First-principles data

Task: estimate the r2SCAN+rVV10 result for CaN₂Cl₂ (C2/m, No. 12).
Answer: mean Bader atomic volume of calcium 13.2 Å³, mean Bader atomic volume of nitrogen 19.4 Å³ and mean Bader atomic volume of chlorine 34.6 Å³